Calculated properties

| Crystal | Space group | Case | Theory | Result |
|---|---|---|---|---|
| boron substituted for aluminum or gallium at the interface between Al0.25Ga0.75N and the GaN(0001) substrate | - | 0.71×10¹⁴ atoms/cm² | r2SCAN | impurity segregation energy (interface minus bulk GaN) 0.02 eV; impurity segregation energy (interface minus bulk Al0.25Ga0.75N) 0.05 eV; change in the band discontinuities ΔEv and ΔEc (Al0.25Ga0.75N minus GaN) 0.02 eV |
| rhombohedral CoZrF6 | R-3 | (10-14) surface, ending in half a plane of F over half a plane of F and CoZrF2, from the bulk band edges | HSE06 | surface ionization potential (IP) 8.94 eV |
| VHO | F-43m | - | HSE06 | calculated minimum vertical gap between the valence and conduction bands 3.79 eV |
| Ca2IrGa | R3m | - | r2SCAN+rVV10 | principal EFG component Vzz at the Ga site 13.4 ×10²¹ V/m²; electric field gradient asymmetry η at the gallium nucleus 0.00; modulus of the gallium nuclear quadrupole coupling e²Qq/h 55.6 MHz; frequency of the uppermost Ga NQR line 27.8 MHz |
| BeCu2SnTe4 | I-4 | S_{Te}, 1 out of 16 | HSE06 | calculated largest Eg near the Fermi energy 0.887 eV; calculated HOMO-LUMO energy gap ΔEHL 0.887 eV |
| Y3CuGa3Sn2 | P-62m | - | r2SCAN | 4p orbital population per Ga atom (occupied states) 2.2; normalized first moment of the occupied Ga 4p projected density of states about EF -3.35 eV; 5s orbital population per Sn atom (occupied states) 1.3; normalized first moment of the occupied Sn 5s projected density of states about EF -7.83 eV; 5p orbital population per Sn atom (occupied states) 2.9; normalized first moment of the occupied Sn 5p projected density of states about EF -2.68 eV |
| Sb2P3Te9 | P21/c | - | HSE06 | calculated minimum vertical gap between the valence and conduction bands 1.21 eV |
| Pu(BH4)3 | Fm-3c | - | r2SCAN | electron effective mass for density of states calculations 19 m_e; NC (300 K) 2e+21 cm^-3; CB1–CB2 separation within the CBM spin channel 0.00 eV; mh* 6.6 m_e; mh* (DOS) 11 m_e; valence-band effective DOS at 300 K 9.4e+20 cm^-3 |